* RbIBr₂ [R-3m, No. 166]: DFT (PBEsol) (remark: without LO-TO splitting) highest zone-center phonon frequency 170 cm⁻¹
* ZnP2O6 [Cc]: r2SCAN meta-GGA (remark: without LO-TO splitting) highest zone-center phonon frequency 1326 cm⁻¹
* LaPaS₄ [R-3m, No. 166]: r²SCANh (remark: without LO-TO splitting) highest zone-center phonon frequency 336 cm⁻¹
* CsAgF₅ [C2/m, No. 12], constrained to the FrAgF₅ lattice: PET-MAD-S 1.6 (machine-learned potential) (remark: without LO-TO splitting) highest zone-center phonon frequency 596 cm⁻¹
* In₄BNP₄ [R3m, No. 160]: r2SCAN meta-GGA (remark: without LO-TO splitting) highest zone-center phonon frequency 710 cm⁻¹
* Ti₂AlC MAX phase [P6₃/mmc, No. 194]: AM05 (remark: without LO-TO splitting) highest zone-center phonon frequency 668 cm⁻¹
* Ge₂STe₃ [Cm, No. 8], (001) biaxial strain, ε = +1.6%: rVV10 (remark: doubtful: it relaxed to a cell whose proportions differ from the given one's by over 8%; without LO-TO splitting) highest zone-center phonon frequency 337 cm⁻¹
* Sr₂PtCo₃ [R-3m, No. 166]: DFT (PBEsol) (remark: without LO-TO splitting) highest zone-center phonon frequency 198 cm⁻¹
* CaCu₂Sn₂ [C2/m, No. 12]: MACE-MPA-0 (machine-learned potential) (remark: without LO-TO splitting) highest zone-center phonon frequency 195 cm⁻¹
* Sr₃VPO₈ [R3m, No. 160]: SOGGA (remark: without LO-TO splitting) highest zone-center phonon frequency 1007 cm⁻¹
* GaAl₄As₄Bi [I-4m2, No. 119]: r2SCAN meta-GGA (remark: without LO-TO splitting) highest zone-center phonon frequency 378 cm⁻¹